[PBE+U] CuCoNiF6 (copper cobalt nickel fluoride) [P42nm]: net magnetic moment = 0.00 μB/formula unit
[DFT-HSE06] Sc2RuGe (scandium ruthenium germanide) [F-43m]: total magnetic moment = 0.00 μB per formula unit